DFT results

formula & symmetry & case & functional & electronic specific heat coefficient [mJ/(mol K²)] \\
\hline
NiIn$_2$ & Fm$\bar{3}$m & biaxially strained by +2% in the (001) plane & PBEsol+DMFT & 3.657 \\
LaRu2Ga2B & P4/mmm & - & PBEsol+DMFT & 4.968 \\
TiAu$_2$ & P6/mmm & - & PBEsol+DMFT & 5.529 \\
NbCrP & P-62m & - & PBEsol+DMFT & 12.168 \\